Task: estimate the anisotropic Eliashberg theory in PBEsol result for Nb3Zr2Se [P4/nmm].
Answer: superconducting temperature by anisotropic Eliashberg theory 10.0 K

Task: estimate the anisotropic Eliashberg theory in PBEsol result for BiRhSc [F-43m].
Answer: superconducting temperature by anisotropic Eliashberg theory 0.5 K